First-principles data

formula	symmetry	method	theoretical smallest direct gap [eV]
SrMgS4	I222, #23	HSE06	3.382
SiSb2S4	R-3m, #166	rev-vdW-DF2	0.277